DFT results

r2SCAN meta-GGA predicts that Sc3SrAs3 [#123] has a volume of the unit cell (7 atoms) of 174.4 Å³.